Calculated properties

ZnGeAsP (Cc) was studied in DFT-r2SCAN, where its maximum Pockels coefficient r_max equals 3.77 pm/V, its largest EO figure of merit n³r equals 155 pm/V and its maximum electro-optic figure of merit n³r/ε (ε along the field) equals 11.5 pm/V. Within DFT-r2SCAN, AgMgVO₄ (I4̄) is found to have a maximum Pockels coefficient r_max of 4.09 pm/V, a largest EO figure of merit n³r of 24.7 pm/V and a maximum electro-optic figure of merit n³r/ε (ε along the field) of 2.96 pm/V. SrBi2O4 (I41) was studied in DFT-r2SCAN, where its maximum Pockels coefficient r_max equals 7.05 pm/V, its largest EO figure of merit n³r equals 68.6 pm/V and its maximum electro-optic figure of merit n³r/ε (ε along the field) equals 4.18 pm/V.